Computed values

BaSeO3 in P2_1/m, #11 by GW (G0W0 from r²SCAN) -> computed band gap 6.55 eV
Sc3Mn2Ga6 in Pnma, #62 by r²SCAN -> log moment slope with log volume 0.92, hydrostatic bulk modulus 85.6 GPa
Mg4Ag2Ga in R-3m, #166 by r²SCAN -> nearest neighbours (Mg–Ag) 2.78 Å, nearest neighbours (Mg–Ga) 2.87 Å
GdSiI in P-3m1, #164 by r²SCAN+rVV10 -> mean interband ε2 from 800 to 2500 nm 9.8
BaMo0.2Sn0.8(PO4)2 in C2/m, #12, disordered solid solution by r²SCAN+U -> mean sizes of spin moments in atomic spheres (Mo) 1.11 μB
MnFe3N4 in I-42m, #121 by r²SCAN (remark: metallic, and in good metals electrons carry most of the heat) -> bulk over shear modulus 3.01, longitudinal sound speed 6.57 km/s, transverse sound speed 3.15 km/s, mean sound speed 3.54 km/s, Debye temperature 476 K, minimum lattice thermal conductivity 1.5 W/(m K)
SrMg5Si2 in Immm, #71 by r²SCAN -> states at the Fermi level per eV per atom of its element (Sr 4d) 0.38, states at the Fermi level per eV per atom of its element (Si 3p) 0.31
C18H13NO4 in P-1, #2 by r²SCAN+rVV10 shifted to the HSE06 gap -> refractive index at long wavelengths 1.81, electronic permittivity 3.29, refractive index at 589 nm 1.87, birefringence at long wavelengths 0.309, birefringence at 589 nm 0.346, Abbe number 20